Calculated properties

r2SCAN+rVV10 run on C13H16ClN5O3PtS (P-1) finished: avg. Bader charge (Cl) = -0.57 e
r2SCAN+rVV10 run on C5H6O4 (P-1) finished: avg. Bader charge (C) = 0.66 e, avg. Bader charge (H) = 0.27 e, avg. Bader charge (O) = -1.23 e